Crystal, Symmetry, System, Method, RPBE molecular adsorption energy of N₂ [eV]
FeBe2, Fd-3m, (111) surface, RPBE, -0.42